| compound | space group | method | result |
|---|---|---|---|
| Ca2CdAs2 | Cmc21 | PBE | volumetric mass density 4.39 g/cm³; E_hull (compound itself excluded from the hull) -47 meV atom⁻¹; cohesion energy 3.04 eV per atom |
| ThBeC | P63/mmc | r²SCAN+rVV10 | volume per atom 14 Å3/atom |